Simulation summary

K3NpO4(OH)2·2H2O [P21/c], (001) surface, ending in O2H over H by r²SCAN -> surface LUMO depth below the bulk conduction band minimum 0.15 eV, half the trace of the surface stress tensor (tensile positive) 0.2 N/m
InSb2S4Cl [C2/m], (20-1) surface, ending in half a plane of S over Sb2Cl by r2SCAN+rVV10 -> surface LUMO depth below the bulk conduction band minimum 0.50 eV, half the trace of the surface stress tensor (tensile positive) 0.4 N/m
Ba4Cl2N4W [P2_1/m, monoclinic], (1 0 0) face, terminated by a half-occupied layer of Ba, with N beneath by r2SCAN+rVV10 -> surface LUMO depth below the bulk conduction band minimum 0.51 eV, half the trace of the surface stress tensor (tensile positive) 0.6 N/m
HoFeO3 [Pnma], (001) surface, ending in O over 2 O and Ho by r2SCAN+U (remark: 4f levels left out) -> surface LUMO depth below the bulk conduction band minimum 0.18 eV, half the trace of the surface stress tensor (tensile positive) 4.6 N/m